compound; symmetry; method; unit cell volume [Å³]; number of formula units Z
LaIrRhSb2; P4/nmm; DFT-r2SCAN; 219.2; 2